Q: What does DFT-r2SCAN give for orthorhombic LaGaO3 (Pnma) (+1.5% biaxial strain in the (001) plane, other dimensions held)?
A: The lowest zone-center optical phonon frequency (negative if imaginary) is 74.10 cm-1, the average high-frequency dielectric constant is 4.644 and the orientationally averaged refractive index in the long-wavelength limit is 2.155.

Task: estimate the DFT-PBEsol result for TaRu$_5$Si$_4$ (P4/mmm) (remark: doubtful).
Answer: lowest zone-center optical phonon frequency (negative if imaginary) 40.95 cm-1

Q: What does DFT-r2SCAN give for Hf$_4$Mn (I4/m)?
A: The lowest zone-center optical phonon frequency (negative if imaginary) is 40.10 cm-1.

Q: What does DFT-PBEsol give for Y2O2Se (P-3m1)?
A: The lowest zone-center optical phonon frequency (negative if imaginary) is 138.9 cm-1, the average lattice thermal conductivity at 300 K is 14.88 W m-1 K-1, the in-plane (⊥ c) lattice thermal conductivity at 300 K is 15.33 W m-1 K-1, the lattice thermal conductivity parallel to c (300 K) is 13.99 W m-1 K-1 and the average κ$_L$ at 300 K (isotopically pure) is 15.50 W m-1 K-1.

Q: What does DFT-PBEsol give for Ca$_2$Au$_2$PSb (P3m1) (at 1 GPa)?
A: The lowest zone-center optical phonon frequency (negative if imaginary) is 56.71 cm-1.

Task: estimate the DFT-HSE06 result for BaBi2Al2O7 (R32) (+0.75% biaxial strain in the (0001) plane).
Answer: lowest zone-center optical phonon frequency (negative if imaginary) 34.89 cm-1

Q: What does DFT-HSE06 give for Li$_3$PO$_4$ (I$\bar{4}$2m)?
A: The lowest zone-center optical phonon frequency (negative if imaginary) is 251.8 cm-1.

Q: What does DFT-PBEsol give for La$_4$Ga$_3$Si$_5$ (Cm)?
A: The lowest zone-center optical phonon frequency (negative if imaginary) is 40.88 cm-1.

Q: What does PET-OMAD-S (machine-learned potential) give for Ga$_2$Al$_2$N$_3$P (Pmm2)?
A: The lowest zone-center optical phonon frequency (negative if imaginary) is 128.7 cm-1.

Task: estimate the MACE-MPA-0 (machine-learned potential) result for Cd2SnO4 (Pbam).
Answer: lowest zone-center optical phonon frequency (negative if imaginary) 69.14 cm-1

Q: What does DFT-r2SCAN give for SrSbNO$_2$ (Ima2)?
A: The lowest zone-center optical phonon frequency (negative if imaginary) is -43.31 cm-1.

Q: What does DFT-PBEsol give for CuAl$_3$As$_2$S$_2$ (P$\bar{4}$m2)?
A: The lowest zone-center optical phonon frequency (negative if imaginary) is 68.41 cm-1.

Q: What does DFT-PBEsol give for Ga$_5$P$_2$As$_2$Sb (R3m) (-0.5% biaxial strain in the (10-10) plane)?
A: The lowest zone-center optical phonon frequency (negative if imaginary) is 37.45 cm-1.

Q: What does DFT-r2SCAN give for HfZr3Hg2 (P4mm)?
A: The lowest zone-center optical phonon frequency (negative if imaginary) is 61.10 cm-1.

Q: What does DFT-PBEsol give for Al$_4$NP$_2$Sb (P$\bar{4}$m2) (-0.8% biaxial strain in the (110) plane)?
A: The lowest zone-center optical phonon frequency (negative if imaginary) is 55.18 cm-1.

Task: estimate the rVV10+U result for CaFeO$_3$ (Pm$\bar{3}$m) (on the lattice of BaFeO3).
Answer: lowest zone-center optical phonon frequency (negative if imaginary) -120.6 cm-1

Q: What does r2SCAN+D3(BJ) give for BSe (Fmm2)?
A: The lowest zone-center optical phonon frequency (negative if imaginary) is 123.3 cm-1.

Task: estimate the revPBE0 result for Sr$_2$PbO$_4$ (P2$_1$/m).
Answer: lowest zone-center optical phonon frequency (negative if imaginary) -57.48 cm-1

Q: What does MACE-MPA-0 (machine-learned potential) give for PbBi2TiO6 (R3)?
A: The lowest zone-center optical phonon frequency (negative if imaginary) is 63.89 cm-1.

Task: estimate the DFT-PBEsol result for Ag2ZnSiS4 (Pc).
Answer: lowest zone-center optical phonon frequency (negative if imaginary) 36.44 cm-1, average high-frequency dielectric constant 6.815 and orientationally averaged refractive index in the long-wavelength limit 2.611

Task: estimate the DFT-PBEsol result for Na$_2$MgZrTe$_4$ (P2/m).
Answer: lowest zone-center optical phonon frequency (negative if imaginary) 27.72 cm-1

Task: estimate the DFT-r2SCAN result for MgSO$_4$ (I$\bar{4}$) (-0.5% uniaxial strain along [001]).
Answer: lowest zone-center optical phonon frequency (negative if imaginary) 88.93 cm-1

Task: estimate the SevenNet-0 (machine-learned potential) result for VIrPd (P6$_3$/mmc).
Answer: lowest zone-center optical phonon frequency (negative if imaginary) -36.70 cm-1

Task: estimate the SevenNet-0+D3(BJ) (machine-learned potential) result for Be4IrGa (F-43m).
Answer: lowest zone-center optical phonon frequency (negative if imaginary) 141.7 cm-1

Task: estimate the MACE-MPA-0 (machine-learned potential) result for Ti$_4$NbGa$_3$ (I4/mmm).
Answer: lowest zone-center optical phonon frequency (negative if imaginary) 91.70 cm-1

Task: estimate the DFT-PBEsol result for SnGeSi (P3m1) (+2% biaxial strain in the (0001) plane).
Answer: lowest zone-center optical phonon frequency (negative if imaginary) 43.51 cm-1

Q: What does PBEsol0 give for Na$_4$AgCl$_5$ (R$\bar{3}$m)?
A: The lowest zone-center optical phonon frequency (negative if imaginary) is 46.72 cm-1.

Q: What does PET-MAD-S 1.6 (machine-learned potential) give for HfMoSn (I4/mmm) (on the lattice of HfNbSn)?
A: The lowest zone-center optical phonon frequency (negative if imaginary) is -118.2 cm-1.

Q: What does PET-OMat-S (machine-learned potential) give for Ta2CoMo6 (C2/m)?
A: The lowest zone-center optical phonon frequency (negative if imaginary) is 118.8 cm-1.

Q: What does DFT-PBEsol give for HfMnAu4 (P4/mmm) (at 16 GPa)?
A: The lowest zone-center optical phonon frequency (negative if imaginary) is 69.05 cm-1.

Task: estimate the DFT-r2SCAN result for Y$_2$ScPt$_6$Pd$_3$ (C2/m) (-1.5% biaxial strain in the (010) plane).
Answer: lowest zone-center optical phonon frequency (negative if imaginary) 78.82 cm-1

Task: estimate the PET-OMat-S (machine-learned potential) result for NiZnSi (Imma).
Answer: lowest zone-center optical phonon frequency (negative if imaginary) -189.9 cm-1